r²SCAN run on Bi16O25 (I-42m, tetragonal) finished: net spin moment (with spin-orbit coupling) = 1.99 μB per formula unit
r²SCAN+rVV10 run on YMgBi2 (P4/nmm, tetragonal) finished: net spin moment (with spin-orbit coupling) = 0.48 μB per formula unit
r²SCAN+rVV10 run on Ba6As2PTe (P21/c) finished: net spin moment (with spin-orbit coupling) = 0.96 μB per formula unit
r²SCAN run on Ca2LaNi3Pt6 (R-3m) finished: net spin moment (with spin-orbit coupling) = 1.64 μB per formula unit
r²SCAN run on Ce2Ir5B2 (R-3m) finished: net spin moment (with spin-orbit coupling) = 0.58 μB per formula unit
r²SCAN run on KNa9Tl3 (C2/m, monoclinic) finished: net spin moment (with spin-orbit coupling) = 0.17 μB per formula unit
r²SCAN run on Ba8Au2Ga (Cm, monoclinic) finished: net spin moment (with spin-orbit coupling) = 0.51 μB per formula unit
r²SCAN run on Y8PtAs3Se4 (R-3m, rhombohedral) finished: net spin moment (with spin-orbit coupling) = 0.32 μB per formula unit
r²SCAN run on Y6IrS4 (Cmcm, orthorhombic) finished: net spin moment (with spin-orbit coupling) = 0.53 μB per formula unit
r²SCAN run on Rb2Ga(IO3)6 (R-3, rhombohedral) finished: net spin moment (with spin-orbit coupling) = 0.85 μB per formula unit
r²SCAN+U run on CaMn2HfO6 (R3, rhombohedral) finished: net spin moment (with spin-orbit coupling) = 8.00 μB per formula unit
r²SCAN+rVV10 run on Ba6IrBi2 (P2_1/c, monoclinic) finished: net spin moment (with spin-orbit coupling) = 0.94 μB per formula unit